Simulation summary

## CsCdAsCl6 (space group P312)
r²SCAN+rVV10 results
average electron effective mass: 2.20 m_0

## In3AlP4 (space group Cmmm)
SCAN+rVV10 results
average volume per atom: 19 A^3/atom

## Ti4CoBi2 (space group I4/mcm), (101) slab, film thickness 10.9 Å
PBEsol results
avg. NN distance r_NN: 2.531 Å
height difference between the highest and lowest nuclei in the film: 9.877 Å
minimum atomic pair distance r_min: 2.236 Å

## hexagonal Ni3Sn, biaxially strained by +1.6% in the (10-10) plane
WC results
density of states within about 0.2 eV of the Fermi energy: 0.634 states/eV per atom

## Pd5GaAs (space group P4/mmm)
r²SCAN + spin-orbit coupling results
remark: The undoped crystal's own electrons and holes change the coefficient by 10 μV/K or more up to 10²⁰ per cm³ at 300 K, up to 10²¹ at 600 K and up to 10²¹ at 900 K, and the second set's often at heavier doping and lower temperature too. Those values hang on the overlap, and on giving electrons and holes the same relaxation time. r2SCAN can close a real gap
a-axis electrical conductivity per relaxation time σ/τ of the undoped material at 300 K: 180 ×10¹⁸ per Ω m s
a-axis electrical conductivity per relaxation time σ/τ of the undoped material at 600 K: 180 ×10¹⁸ per Ω m s
a-axis electrical conductivity per relaxation time σ/τ of the undoped material at 900 K: 180 ×10¹⁸ per Ω m s
intrinsic σ/τ along c at 300 K: 220 ×10¹⁸ per Ω m s
intrinsic σ/τ along c at 600 K: 230 ×10¹⁸ per Ω m s
intrinsic σ/τ along c at 900 K: 240 ×10¹⁸ per Ω m s

## diniobium carbide (space group P-3m1)
PBEsol+DMFT results
max. long-lived d moment (PM state): 0.077 μ_B
max. instantaneous d moment: 1.682 μ_B
quasiparticle mass renormalisation: 1.077

## zinc hydroxyfluoride (space group Pnma)
r2SCAN results
average phonon frequency of the Zn atoms: 177 1/cm
average phonon frequency of the O atoms: 445 1/cm
average phonon frequency of the H atoms: 1675 1/cm
average phonon frequency of the F atoms: 258 1/cm

## wolframite-type indium niobate
G0W0@r²SCAN (with r²SCAN's spin-orbit coupling added) results
calculated lowest direct energy gap at the G0W0 level including spin–orbit interaction: 5.18 eV
calculated direct QP gap minus fundamental QP gap (G_0W_0, SOC included): 0.11 eV

## Sb3AsTe6 (space group P21/m)
HSE06 + spin-orbit coupling results
intrinsic Seebeck coefficient at 300 K with DOS scattering: -459 μV K⁻¹
intrinsic Seebeck coefficient at 600 K with DOS scattering: -245 μV K⁻¹
intrinsic Seebeck coefficient at 900 K with DOS scattering: -170 μV K⁻¹

## AgSn2As3 (space group Cc), holes
HSE06 + spin-orbit coupling results
peak thermoelectric power factor per relaxation time at 600 K for a thermopower magnitude of 100 μV/K or more: 14 ×10¹⁰ W/(m K² s)

## CaY2Ru (space group P4/mmm)
r2SCAN results
principal EFG component V_zz at the Ca site: -1.95 ×10²¹ V/m²
EFG asymmetry (Ca): 0.00
magnitude of C_Q(Ca): 1.92 MHz
highest nuclear quadrupole resonance frequency of calcium: 0.412 MHz
principal EFG component V_zz at the Y site: -0.35 ×10²¹ V/m²
EFG asymmetry (Y): 0.00

## Sr3La3Si4 (space group Amm2)
r2SCAN results
elastic stiffness constant C11: 88.8 GPa
elastic stiffness constant C12: 27.8 GPa
elastic stiffness constant C13: 23.0 GPa
elastic stiffness constant C22: 103 GPa
elastic stiffness constant C23: 21.4 GPa
elastic stiffness constant C33: 94.7 GPa

## Cs2TlSb3As4 (space group P212121), (011) slab
r²SCAN+rVV10 results
surface energy σ: 0.2 J/m^2

## Cr on AlN(0001)
r2SCAN results
interfacial energy per unit area (γ_int): 2.81 J/m^2

## MgFeO3 (space group Pnma)
HSE06 results
calculated band gap: 0.0 eV

## Mg4ZnO5 (space group I4/mmm)
PBEsol results
ε(0): 12

## CdGaON (space group Pca21)
r2SCAN results
Frohlich constant for electrons: 0.507
stabilisation energy of the electron polaron: 32 meV
electron polaron mass: 0.16 m_0
hole polaron coupling constant (Froehlich alpha): 1.55
binding energy E_pol of a hole polaron: 100 meV
hole polaron effective mass: 2.2 m_0

## Zr4IrGa (space group I422)
HSE06 results
remark: without LO-TO splitting
highest optical phonon frequency at Γ: 243 1/cm

## CuAu-ordered GaAlAs2, (112) slab
RPBE results
N adsorption energy (RPBE): 0.90 eV

## rubidium hexafluorotungstate(V) (space group R-3)
r2SCAN results
remark: doubtful: the cells may be in different spin or electronic states, so their differences needn't come from the stated change
density of states within about 0.2 eV of the Fermi energy: 1.946 states/eV per atom

## TaCoRh (space group C2/m)
PET-OMat-S (machine-learned potential) results
lowest q = 0 optical phonon frequency ν_opt (minus sign if imaginary): 101.7 1/cm

## Cs3AgSn2Cl9 (space group P-3m1)
r²SCAN+rVV10 results
DOS at the Fermi level: 0.24 per eV per atom

## AgNb3O8 (space group Ibam), electrons
HSE06 + spin-orbit coupling results
thermopower at 900 K for a doping level of 1e+18 cm⁻³: -724 μV K⁻¹
thermopower at 900 K for a doping level of 1e+19 cm⁻³: -526 μV K⁻¹
thermopower at 900 K for a doping level of 1e+20 cm⁻³: -328 μV K⁻¹
thermopower at 900 K for a doping level of 1e+21 cm⁻³: -136 μV K⁻¹

## Pd6InO8 (space group Fm-3m)
r2SCAN results
Im ε_inter at ħω = 0.5 eV: 1.6
Im ε_inter at ħω = 0.75 eV: 1.7
Im ε_inter at ħω = 1 eV: 1.5
Im ε_inter at ħω = 1.25 eV: 0.72
Im ε_inter at ħω = 1.5 eV: 0.22
Im ε_inter at ħω = 2 eV: 3.2

## Au5Si3 (space group P4/mmm)
HSE06 results
density of states within about 0.2 eV of the Fermi energy: 0.337 states/eV per atom

## HfMoP (space group P-62m)
r2SCAN results
enthalpy of formation: -1.0 eV atom⁻¹

## Y2Zn2O5 (space group Pnma)
r2SCAN results
magnetic moment per atom: 0.0 Bohr magnetons per atom

## La3BiN (space group Pm-3m)
r²SCAN+rVV10 results
K_0: 77 GPa

## CrB-type YGe, sheared by +1.2% between the [010] and [100] axes
HSE06 results
lowest q = 0 optical phonon frequency ν_opt (minus sign if imaginary): 110.5 1/cm

## PdAs2 (space group C2/c)
TASK results
average electron effective mass: 0.15 m_0

## InPuSn2Br8 (space group P2/m)
HSE06 results
calculated band gap: 2.0 eV

## Nb2VB2 (space group P4/mbm)
r2SCAN results
K_0: 257 GPa